Simulation summary

r2SCAN predicts that a (0001)-oriented surface of intermetallic MgTi₄Co₅ in R3̄m has a WF of 3.76 eV. PBEsol gives Ba₂Cu₂CoO₂Se₂ in I4/mmm a lowest zone-center optical phonon frequency (negative if imaginary) of 61.07 cm^-1. r2SCAN gives Cd₂Ge₃O₈ in C2/m a calculated energy band gap of 2.47 eV. SevenNet-l3i5 (machine-learned potential) gives Lu₂Zr₂Se₇ (lutetium zirconium selenide) in Fd3̄m a formation energy of -1.33 eV atom⁻¹. PET-MAD-S 1.6+D3(BJ) (machine-learned potential) gives a freestanding sheet of diindium pentatelluride(II) in C2/c (2-layer-thick film) an energy of cleavage of 0.33 J/m². r²SCAN+rVV10 gives Rb₂Pd₄U₆Se₁₇ (rubidium palladium uranium selenide) in P4/mnc a Bader volume averaged over Rb sites of 27.1 Å^3, a Bader volume averaged over Pd sites of 20.0 Å^3, a Bader volume averaged over U sites of 19.8 Å^3 and a Bader volume averaged over Se sites of 29.5 Å^3. r²SCAN+rVV10 gives PtP₂S₆ in C2 a specific heat capacity at constant volume c_V (T = 298 K) of 0.417 J/(g K). HSE06+D3(BJ) predicts that LiNCO in Cmcm has a lowest zone-center optical phonon frequency (negative if imaginary) of 62.14 cm^-1.